cubic Tl2RbAsF6 [Fm-3m] by r2SCAN → unit cell volume (40 atoms) 797.2 Å³
monoclinic V-Pd-Ni-Ag compound V6Pd3NiAg2 [C2/m] by MACE-MPA-0 (machine-learned potential) → unit cell volume 343.0 Å³, number of atoms in the cell 24, volume per atom 14.29 Å³
cubic NaSbO3 [Pm-3m] by r2SCAN → unit cell volume (Z = 1) 59.39 Å³, volume per atom 11.88 Å³
hexagonal Ba3As2Bi [P-62m] by r2SCAN → unit cell volume (Z = 2) 476.0 Å³
orthorhombic Ti-Nb-Al compound TiNbAl6 [Cmmm] by PET-MAD-S 1.6 (machine-learned potential) → unit cell volume (Z = 2) 250.7 Å³, volume per atom 15.67 Å³
BaMn2P2 [I4/mmm] by PBEsol → unit cell volume (Z = 2) 177.4 Å³
orthorhombic Ba6SrZnSn8O24 [Amm2] by r2SCANh → unit cell volume (Z = 2) 1107 Å³
cubic plutonium selenide PuSe [Pm-3m] by r2SCAN → unit cell volume (Z = 1) 46.95 Å³
hexagonal Mn-In-Sn compound Mn6InSn [P-6m2] by PBE (remark: not the ground state) → unit cell volume (Z = 1) 111.9 Å³
monoclinic chromium aluminum carbide Cr2AlC [C2/m] by MACE-MPA-0 (machine-learned potential) → unit cell volume (Z = 2) 88.37 Å³
orthorhombic Ca-Cd-Ga compound CaCdGa [Pnma] by r2SCAN+rVV10 → unit cell volume (12 atoms) 276.5 Å³
cubic Si3Ge5 [P-43m] by PET-OMat-S (machine-learned potential) → unit cell volume 179.1 Å³, number of formula units Z 1, volume per atom 22.39 Å³
rhombohedral yttrium scandium indium nitride Y2Sc2InN5 [R3m] by AM05 → unit cell volume (hexagonal axes) 383.3 Å³, number of atoms in the cell 30
K2MnI5Cl [I4mm] by N12 → unit cell volume (Z = 2) 667.1 Å³
monoclinic titanium platinum selenide TiPtSe4 [C2/m] by rev-vdW-DF2 → unit cell volume (12 atoms) 261.0 Å³
LaMg2As2 [C2/m] by optPBE-vdW → unit cell volume (Z = 2) 245.4 Å³
orthorhombic Mn-Fe-Co compound Mn4FeCo3 [Immm] by r2SCAN → unit cell volume (Z = 2) 193.4 Å³, volume per atom 12.09 Å³
orthorhombic AgInTeSe [I212121] by r2SCAN+rVV10 → unit cell volume (Z = 4) 486.6 Å³
chalcopyrite ZnSiAs2 [I-42d] by r2SCAN+rVV10 → unit cell volume 339.8 Å³, number of formula units Z 4, volume per atom 21.24 Å³
SrAl2Si2O8 [C2/c] by r2SCAN+rVV10 → unit cell volume (Z = 8) 1394 Å³
orthorhombic Zr-Cu-Al compound ZrCuAl [Imma] by PBEsol → unit cell volume 190.4 Å³, number of atoms in the cell 12
zinc-blende GaAs [F-43m] by PBEsol+D3 → unit cell volume 182.3 Å³, number of formula units Z 4, volume per atom 22.78 Å³
monoclinic Pd-Ni-Au-In compound PdNi2AuIn6 [Pm] by PBEsol → unit cell volume 190.5 Å³, number of formula units Z 1
rhombohedral zinc scandium gallium oxide ZnScGaO4 [R3m] by r2SCAN+rVV10 → unit cell volume (hexagonal axes) 234.8 Å³, number of formula units Z 3, volume per atom 11.18 Å³